Calculated properties

intermetallic WPd6Pt (space group Amm2, #38) was studied in r²SCAN, where its reflectance (450 nm) equals 61 %, its reflectance (550 nm) equals 62 %, its reflectance (633 nm) equals 62 % and its reflectance (650 nm) equals 63 %. intermetallic Mo4Rh2Ir3 (space group C2/m, #12) was studied in r²SCAN, where its reflectance (450 nm) equals 65 %, its reflectance (550 nm) equals 66 %, its reflectance (633 nm) equals 67 % and its reflectance (650 nm) equals 67 %. Within r²SCAN, Sr2Pd3Ga5 (space group Ibam) is found to have a reflectance (450 nm) of 51 %, a reflectance (550 nm) of 61 %, a reflectance (633 nm) of 69 % and a reflectance (650 nm) of 70 %. Within r²SCAN, intermetallic Ni3Ga2 (space group R-3m, #166) is found to have a reflectance (450 nm) of 36 %, a reflectance (550 nm) of 44 %, a reflectance (633 nm) of 54 % and a reflectance (650 nm) of 55 %.